{"formula": "LaAu4Ga4", "sg": "P4_2/nmc", "xc": "r²SCAN", "real part of the dielectric function at 633 nm": -7.8, "dielectric loss factor ε″ at 633 nm wavelength": 25}